DFT results

Q: What does PET-MAD-S 1.6 (machine-learned potential) give for Nb4VGe3 (I4/mcm)?
A: The volume of the conventional unit cell (32 atoms) is 513.6 Å³.

Task: estimate the TM result for HfGe (#194).
Answer: volume of the conventional unit cell 76.56 Å³ and number of atoms in the cell 4

Q: What does r²SCAN give for La6Pb2CN (Fm-3m)?
A: The volume of the conventional unit cell is 1114 Å³, the number of formula units Z is 4 and the volume per atom is 27.86 Å³.

Task: estimate the HSE12s result for Mg2ZrIn (#12).
Answer: volume of the conventional unit cell (8 atoms) 171.4 Å³

Task: estimate the rev-vdW-DF2 result for AlB2P3 (Cmcm).
Answer: volume of the conventional unit cell (Z = 4) 417.2 Å³

Q: What does r2SCAN+D3(BJ)-ATM give for Na2YBiTe4 (#10)?
A: The volume of the conventional unit cell (Z = 1) is 254.1 Å³.

Task: estimate the PBE+D3(BJ) result for VAsCl (#38).
Answer: volume of the conventional unit cell (12 atoms) 211.1 Å³

Q: What does PET-OMat-S (machine-learned potential) give for Ta2CrB2 (#127)?
A: The volume of the conventional unit cell (Z = 2) is 114.1 Å³ and the volume per atom is 11.41 Å³.